DFT results

| Compound | Symmetry | Method | Result |
|---|---|---|---|
| Fe7Ga | P4/mmm, No. 123 | r2SCAN+rVV10 | cell volume (Z = 1) 93.92 Å³; volume per atom 11.74 Å³ |
| SrCaAuZn | Amm2, No. 38 | DFT-LDA | volume of the conventional unit cell (8 atoms) 207.2 Å³ |
| Pb2Ge3Si3 | Cm, No. 8 | PET-OMAD-S (machine-learned potential) | volume of the unit cell (16 atoms) 405.9 Å³ |
| Na2CdSe2 | Iba2, No. 45 | HSE06 hybrid DFT | conventional cell volume (Z = 4) 545.4 Å³ |